Computed values

[DFT (r2SCAN)] tetragonal Y₂CoRh (space group P4/mmm): distance to the convex hull = 37 meV atom⁻¹, cohesive energy (E_coh) = 5.10 eV per atom, Fermi-level density of states = 0.17 per eV per atom, Sommerfeld parameter γ from the bare DOS at EF = 1.60 mJ/(mol K²), D_calc = 7.14 g/cm³
[r2SCAN+rVV10] tetragonal Tl₃Cu₂Br₄Cl₂ (space group I4/mmm): distance to the convex hull = 46 meV atom⁻¹, cohesive energy (E_coh) = 2.94 eV per atom, Fermi-level density of states = 0.16 per eV per atom, Sommerfeld parameter γ from the bare DOS at EF = 4.1 mJ/(mol K²), D_calc = 6.01 g/cm³, energy of formation including the spin-orbit interaction = -0.717 eV per atom
[DFT (r2SCAN)] tetragonal YbPdAuSi₂ (space group I4̄m2): distance to the convex hull = 0.0 meV atom⁻¹, cohesive energy (E_coh) = 4.50 eV per atom, Fermi-level density of states = 0.60 per eV per atom, Sommerfeld parameter γ from the bare DOS at EF = 7.05 mJ/(mol K²), D_calc = 10.02 g/cm³, energy of formation including the spin-orbit interaction = -0.744 eV per atom
[r2SCAN+rVV10] orthorhombic Na₃TcCl₈ (space group C222): distance to the convex hull = 108 meV atom⁻¹, cohesive energy (E_coh) = 3.16 eV per atom, Fermi-level density of states = 0.32 per eV per atom, Sommerfeld parameter γ from the bare DOS at EF = 9.1 mJ/(mol K²), D_calc = 2.46 g/cm³
[DFT (r2SCAN)] rhombohedral Ba₆RhPt₂Ag (space group R3): distance to the convex hull = 64 meV atom⁻¹, cohesive energy (E_coh) = 3.66 eV per atom, Fermi-level density of states = 0.60 per eV per atom, Sommerfeld parameter γ from the bare DOS at EF = 14.1 mJ/(mol K²), D_calc = 5.92 g/cm³, energy of formation including the spin-orbit interaction = -0.436 eV per atom
[DFT (r2SCAN)] hexagonal SmCuPb (space group P6₃mc) (remark: 4f levels left out): distance to the convex hull = 26 meV atom⁻¹, Fermi-level density of states = 0.13 per eV per atom, Sommerfeld parameter γ from the bare DOS at EF = 0.90 mJ/(mol K²), D_calc = 10.02 g/cm³, energy of formation including the spin-orbit interaction = -0.532 eV per atom
[DFT (r2SCAN)] Ca2NiPt3Si4 (space group P-4m2): distance to the convex hull = 0.0 meV atom⁻¹, cohesive energy (E_coh) = 5.38 eV per atom, Fermi-level density of states = 0.43 per eV per atom, Sommerfeld parameter γ from the bare DOS at EF = 10.2 mJ/(mol K²), D_calc = 8.23 g/cm³, energy of formation including the spin-orbit interaction = -0.919 eV per atom
[r2SCAN+rVV10] cubic SrIr₄Bi₁₂ (space group Im3̄): distance to the convex hull = 7 meV atom⁻¹, cohesive energy (E_coh) = 3.87 eV per atom, Fermi-level density of states = 0.31 per eV per atom, Sommerfeld parameter γ from the bare DOS at EF = 12.6 mJ/(mol K²), D_calc = 11.98 g/cm³, energy of formation including the spin-orbit interaction = -0.100 eV per atom
[DFT (r2SCAN)] monoclinic Au₅In₂Sn₂ (space group C2/m): distance to the convex hull = 30 meV atom⁻¹, cohesive energy (E_coh) = 3.32 eV per atom, Fermi-level density of states = 0.31 per eV per atom, Sommerfeld parameter γ from the bare DOS at EF = 6.66 mJ/(mol K²), D_calc = 12.51 g/cm³, energy of formation including the spin-orbit interaction = -0.163 eV per atom
[DFT (r2SCAN)] monoclinic BaCa₄Au₂ (space group P2₁/m): distance to the convex hull = 60 meV atom⁻¹, cohesive energy (E_coh) = 2.96 eV per atom, Fermi-level density of states = 0.87 per eV per atom, Sommerfeld parameter γ from the bare DOS at EF = 14.35 mJ/(mol K²), D_calc = 4.84 g/cm³, energy of formation including the spin-orbit interaction = -0.511 eV per atom
[DFT (r2SCAN)] monoclinic HfAu₄Zn (space group C2/m): distance to the convex hull = 11 meV atom⁻¹, cohesive energy (E_coh) = 3.99 eV per atom, Fermi-level density of states = 0.29 per eV per atom, Sommerfeld parameter γ from the bare DOS at EF = 4.08 mJ/(mol K²), D_calc = 16.35 g/cm³, energy of formation including the spin-orbit interaction = -0.422 eV per atom
[r2SCAN+rVV10] Ba6AgN2 (space group C2/m): distance to the convex hull = 75 meV atom⁻¹, cohesive energy (E_coh) = 3.31 eV per atom, Fermi-level density of states = 0.40 per eV per atom, Sommerfeld parameter γ from the bare DOS at EF = 8.46 mJ/(mol K²), D_calc = 4.25 g/cm³
[DFT (r2SCAN)] trigonal Ti₃TaMn₈ (space group P3m1): distance to the convex hull = 0.0 meV atom⁻¹, cohesive energy (E_coh) = 4.11 eV per atom, Fermi-level density of states = 0.47 per eV per atom, Sommerfeld parameter γ from the bare DOS at EF = 13.3 mJ/(mol K²), D_calc = 7.44 g/cm³, energy of formation including the spin-orbit interaction = -0.124 eV per atom
[r2SCAN+rVV10] SbTe3 (space group C2/m): distance to the convex hull = 111 meV atom⁻¹, cohesive energy (E_coh) = 2.55 eV per atom, Fermi-level density of states = 0.56 per eV per atom, Sommerfeld parameter γ from the bare DOS at EF = 5.28 mJ/(mol K²), D_calc = 6.70 g/cm³, energy of formation including the spin-orbit interaction = 0.028 eV per atom
[r2SCAN+rVV10] rhombohedral Y₈Sn₃BiTe₄ (space group R3̄m): distance to the convex hull = 2 meV atom⁻¹, cohesive energy (E_coh) = 4.93 eV per atom, Fermi-level density of states = 0.18 per eV per atom, Sommerfeld parameter γ from the bare DOS at EF = 7.0 mJ/(mol K²), D_calc = 6.19 g/cm³, energy of formation including the spin-orbit interaction = -1.322 eV per atom
[DFT (r2SCAN)] Sc2GeS (space group R-3m): distance to the convex hull = 24 meV atom⁻¹, cohesive energy (E_coh) = 5.24 eV per atom, Fermi-level density of states = 0.20 per eV per atom, Sommerfeld parameter γ from the bare DOS at EF = 1.88 mJ/(mol K²), D_calc = 4.15 g/cm³